First-principles data

We ran r2SCAN on ordered Zr₂.₅Ti₀.₅N in Pmma, No. 51 and found that its net magnetic moment μ is 0.00 μB per atom.

We ran r2SCAN on KLi₂PbF₈ in P-1, No. 2 and found that its net magnetic moment μ is 0.08 μB per atom.